Computed values

Crystal	Symmetry	Method	Result
Sr$_{2}$Pt$_{4}$AgZn$_{3}$	P$\bar{4}$m2	r²SCAN	Pt 5d electron count per atom (filled states) 9.4; DOS-weighted average of E − E$_{F}$ over occupied Pt 5d states -2.75 eV; Ag 4d electron count per atom (filled states) 9.9; DOS-weighted average of E − E$_{F}$ over occupied Ag 4d states -4.65 eV; Zn 3d electron count per atom (filled states) 10; DOS-weighted average of E − E$_{F}$ over occupied Zn 3d states -7.10 eV
K2PuNb3O12	R-3m	r²SCAN+U	K 3p electron count per atom (filled states) 6.0; centre of gravity of the occupied K 3p states with respect to the top of the valence band -12.29 eV; Pu 6d electron count per atom (filled states) 1.6; centre of gravity of the occupied Pu 6d states with respect to the top of the valence band -3.52 eV; Pu 5f electron count per atom (filled states) 4.7; centre of gravity of the occupied Pu 5f states with respect to the top of the valence band -2.14 eV
La$_{2}$PdPtCu	P2$_{1}$/m	r²SCAN	La 5d electron count per atom (filled states) 2.1; DOS-weighted average of E − E$_{F}$ over occupied La 5d states -2.52 eV; La 4f electron count per atom (filled states) 0.2; DOS-weighted average of E − E$_{F}$ over occupied La 4f states -2.40 eV; Pd 4d electron count per atom (filled states) 9.2; DOS-weighted average of E − E$_{F}$ over occupied Pd 4d states -3.42 eV
Cs$_{3}$CeY$_{2}$Te$_{6}$	C2/m	r²SCAN+rVV10	Cs 5p electron count per atom (filled states) 6.0; centre of gravity of the occupied Cs 5p states with respect to the top of the valence band -9.26 eV; Ce 5d electron count per atom (filled states) 1.8; Ce 4f electron count per atom (filled states) 1.2; centre of gravity of the occupied Ce 4f states with respect to the top of the valence band -0.14 eV; Y 4d electron count per atom (filled states) 1.8
LuAlO3	I4/mcm	r²SCAN	Lu 5d electron count per atom (filled states) 1.1; centre of gravity of the occupied Lu 5d states with respect to the top of the valence band -2.83 eV; Lu 4f electron count per atom (filled states) 14; centre of gravity of the occupied Lu 4f states with respect to the top of the valence band -2.42 eV; Al 3p electron count per atom (filled states) 0.7; centre of gravity of the occupied Al 3p states with respect to the top of the valence band -4.04 eV
Pd2PtI6	C2/m	r²SCAN+rVV10	Pd 4d electron count per atom (filled states) 9.1; centre of gravity of the occupied Pd 4d states with respect to the top of the valence band -2.48 eV; Pt 5d electron count per atom (filled states) 8.9; centre of gravity of the occupied Pt 5d states with respect to the top of the valence band -2.21 eV; I 5p electron count per atom (filled states) 5.1; centre of gravity of the occupied I 5p states with respect to the top of the valence band -2.77 eV
NaBa$_{4}$Al$_{2}$B$_{8}$O$_{18}$Br$_{3}$	P4$_{2}$nm	r²SCAN	Ba 5p electron count per atom (filled states) 6.0; centre of gravity of the occupied Ba 5p states with respect to the top of the valence band -11.54 eV; Al 3p electron count per atom (filled states) 0.7; centre of gravity of the occupied Al 3p states with respect to the top of the valence band -4.94 eV; B 2p electron count per atom (filled states) 1.1; centre of gravity of the occupied B 2p states with respect to the top of the valence band -6.09 eV
BaBe2AsP	I4mm	r²SCAN	Ba 5p electron count per atom (filled states) 6.0; centre of gravity of the occupied Ba 5p states with respect to the top of the valence band -13.86 eV; As 4s electron count per atom (filled states) 1.4; centre of gravity of the occupied As 4s states with respect to the top of the valence band -10.51 eV; As 4p electron count per atom (filled states) 4.1; centre of gravity of the occupied As 4p states with respect to the top of the valence band -2.68 eV